Calculated properties

| Crystal | Space group | Method | Result |
|---|---|---|---|
| BaSr2Mn2O7 | I4/mmm | PBE+U | conventional cell volume (Z = 2) 317.3 Å³; volume per atom 13.22 Å³ |
| CdZn2SSe2 | Cm | r2SCAN | conventional cell volume 281.2 Å³; number of atoms in the cell 12 |
| CuAl2PN4 | I-42m | r2SCAN | cell volume V 159.2 Å³; number of formula units Z 2; volume per atom 9.950 Å³ |
| Nb4Tc2O15 | P-1 | r2SCAN | cell volume (42 atoms) 495.2 Å³; volume per atom 11.79 Å³ |
| Ta2MoN5 | P21/c | r2SCAN | unit cell volume 404.2 Å³; number of formula units Z 4 |
| TiCoSi | P63mc | HSEsol | cell volume (Z = 2) 75.62 Å³; volume per atom 12.60 Å³ |
| La14ScSn | P4/mmm | r2SCAN | unit cell volume 558.9 Å³; number of atoms in the cell 16 |
| Fe2PtNi9 | P-3m1 | SevenNet-0 (machine-learned potential) | unit cell volume 136.2 Å³; number of formula units Z 1 |
| Ru2CuAl | P4/mmm | PET-OMat-S (machine-learned potential) | cell volume (4 atoms) 52.72 Å³ |
| Sr2Zn2SiN4 | P-1 | r2SCAN | cell volume V 272.0 Å³; number of atoms in the cell 18 |
| ordered InTe0.5Se0.5 | P4/mmm | TPSS | cell volume (4 atoms) 104.4 Å³ |
| ScVO4 | Cmcm | PBEsol | unit cell volume 311.3 Å³; number of atoms in the cell 24; volume per atom 12.97 Å³ |
| Na2TlAg3S3 | P21/m | r2SCAN+rVV10 | cell volume 391.3 Å³; number of atoms in the cell 18 |
| CsVN2 | I41/amd | WC | unit cell volume 285.8 Å³; number of formula units Z 4 |
| Bi2CoFeO6 | R3 | r2SCAN | unit cell volume (hexagonal axes) 351.3 Å³; number of atoms in the cell 30 |
| BaSrRh2Co2As4 | C222 | r2SCAN+rVV10 | unit cell volume 389.3 Å³; number of atoms in the cell 20 |